First-principles data

Mn2CsSbBr2 [P-1, #2] by r²SCAN → volume of the unit cell (Z = 8) 1681 Å³, volume per atom 35.03 Å³
magnesium cadmium telluride MgCd3Te4 [I-42m, #121] by r²SCAN → unit-cell volume 557.9 Å³, number of formula units Z 2
ordered Mg0.5Cd0.5HOF [Pm, #6] by r²SCAN → unit-cell volume (8 atoms) 80.63 Å³
ordered Mg0.2Zn0.8S0.4Se0.6 [R3m, #160] by HSE → volume of the unit cell (hexagonal axes, 30 atoms) 673.0 Å³